Computed values

When tetragonal CaPSb2 (space group P4mm) is calculated with r2SCAN+rVV10, the mean Bader charge (Ca) is 1.45 e, the mean Bader charge (Sb) is -0.08 e and the mean Bader charge (P) is -1.29 e.
We ran r2SCAN+U on triclinic Ca3Fe7O24Si6 (space group P1) and found that its effective density of valence states at 300 K is 8e+20 per cm³, its distance to the next valence band of its spin is 0.00 eV and its distance to the valence top of the other spin is 0.09 eV.
We ran r2SCAN+U shifted to the HSE06 gap on CaLa2MnO6 (space group R-3) and found that its refractive index at long wavelengths is 2.16, its electronic permittivity is 4.67, its refractive index at 589 nm is 2.22, its birefringence at long wavelengths is 0.053, its birefringence at 589 nm is 0.056 and its Abbe number is 25.
When tetragonal Co4FeMn3 (space group P4/mmm) is calculated with PBEsol, the resistivity at 300 K (a) is 11 μΩ cm and the resistivity at 300 K (c) is 13 μΩ cm.
We ran r²SCAN on cubic C4H12Br4FeP (space group F-43m) (under 1.5 GPa pressure) and found that its net moment is 0.2 μB per atom.
We ran r²SCAN on orthorhombic AgAuCaZn2 (space group Imm2) and found that its field gradient Vzz (Ca) is 1.95 ×10²¹ V/m², its field gradient's asymmetry (Ca) is 0.25, its quadrupole coupling size (Ca) is 1.92 MHz, its highest NQR line (Ca) is 0.409 MHz and its field gradient Vzz (Ag) is 1.73 ×10²¹ V/m².
We ran HSE06 on triclinic CoFr2Li2O4 (space group P-1) and found that its calculated least direct gap is 3.24 eV and its calculated band gap with spin-orbit coupling is 3.21 eV.
We ran r2SCAN+rVV10 on triclinic C4H8Cl3MoO2 (space group P-1) and found that its energy above hull is 103 meV/atom, its cohesive energy is 4.23 eV/atom and its density is 2.28 g/cm³.
We ran BEEF-vdW on cubic CuFe3 (space group Pm-3m) and found that its density of states within about 0.2 eV of the Fermi level is 1.050 states/eV per atom, its mean Fermi velocity is 2.556 10⁵ m/s, its spin polarisation near the Fermi level is -66.52 % and its largest spin moment on one atom is 2.583 μB.
When tetragonal GaIn2Sc (space group P4/mmm) is calculated with r²SCAN, the unscreened plasma energy of free electrons is 6.31 eV, the least unscreened plasma energy over polarisations is 6.04 eV, the lowest plasmon is 12.82 eV, the plasmonic quality −ε1/ε2 at 633 nm is 0.55, the sunlight absorbed by an opaque piece is 31 % and the daylight through a 10 nm film is 17 %.
We ran r²SCAN on cubic Cr4InMgSe8 (space group F-43m) and found that its magnetisation is 0.47 T and its spin polarisation at Fermi level is 91 %.
We ran r²SCAN on L12 Ni3Sn (space group Pm-3m) (+2.4% [001] uniaxial strain) and found that its density is 9.655 g/cm³, its mean distance to the nearest neighbour is 2.590 Å, its shortest distance from Sn to its first shell of neighbours is 2.590 Å, its longest distance from Sn to its first shell of neighbours is 2.632 Å and its mean transverse strain is -0.793 %.
We ran vdW-DF-C09 on tetragonal RhRu2Ti3 (space group P4/mmm) and found that its density of states within about 0.4 eV of the Fermi level is 0.760 states/eV per atom.
We ran OFR2 on hexagonal CoCu7 (space group P-6m2) (at the lattice parameters of Cu7Ag) and found that its net moment is 0.2 μB per atom.
We ran r²SCAN on tetragonal Hf4N5Nb (space group I4/m) and found that its mean Bader charge (Hf) is 2.10 e, its mean Bader charge (Nb) is 1.48 e and its mean Bader charge (N) is -1.97 e.
We ran r2SCAN+U on SrMg14NiO16 (space group P4/mmm) and found that its rms displacement along one axis at 0 K (Sr) is 0.035 Å, its rms displacement along one axis at 0 K (Mg) is 0.049 Å, its rms displacement along one axis at 0 K (Ni) is 0.038 Å and its rms displacement along one axis at 0 K (O) is 0.055 Å.
When the (101) facet of scheelite-type KO4Re (O-terminated, with O, Re and O beneath, from the bulk band edges) is calculated with r²SCAN, the surface ionization energy is 9.2 eV.
We ran PBEsol on monoclinic AlInSTe (space group Pm) (biaxially strained by -0.5% in the (001) plane) and found that its lowest optical phonon at the zone centre (negative if imaginary) is 37.80 cm⁻¹, its mean electronic relative permittivity is 13.68 and its long-wavelength refractive index (mean over directions) is 3.698.
When a nanosheet of CNbSe2Ta is calculated with HSE06+D3(BJ) (remark: doubtful), the work function is 5.1 eV.
When Mg2Pd3In3 (space group P63/mcm) is calculated with r²SCAN, the field gradient Vzz (Mg) is -0.46 ×10²¹ V/m², the field gradient's asymmetry (Mg) is 0.00, the quadrupole coupling size (Mg) is 2.23 MHz, the highest NQR line (Mg) is 0.670 MHz, the field gradient Vzz (Pd) is -5.25 ×10²¹ V/m² and the field gradient's asymmetry (Pd) is 0.88.
When orthorhombic Cu2SSe2Sn (space group Cmc21) is calculated with HSE06, the calculated band gap is 0.5 eV.
We ran r2SCAN with HSE06 band edges on Dy replacing Pb in monoclinic F2O4Pb2S (space group C2/c) (growth conditions giving the lowest defect formation energy) and found that its formation energy with Fermi level at valence band top (charge +1) is -1.67 eV, its formation energy with Fermi level at valence band top (charge 0) is 2.57 eV and its formation energy with Fermi level at valence band top (charge -1) is 6.40 eV.
When tetragonal InLa2Rh4Sn3 (space group P-4m2) is calculated with r²SCAN, the electrons per atom (filled shells, In 5s) is 1.1, the band centre from the Fermi level (filled shells, In 5s) is -5.94 eV, the electrons per atom (filled shells, In 5p) is 2.0, the band centre from the Fermi level (filled shells, In 5p) is -3.01 eV, the electrons per atom (filled shells, Sn 5s) is 1.3 and the band centre from the Fermi level (filled shells, Sn 5s) is -7.96 eV.
When trigonal Fe4Ge3 (space group P-3m1) is calculated with r²SCAN (remark: the magnetic order is undecided), the largest atomic moment is 2.42 μB, the magnetisation is 0.53 T, the size of the spin polarisation at Fermi level is 5 % and the lead of parallel spins over the best other order is -12 meV per magnetic atom.